DFT results

Compound; Space group; Theory; Remark; Static dielectric constant
BaPbO3; C2/m; DFT (PBEsol); doubtful; 14.8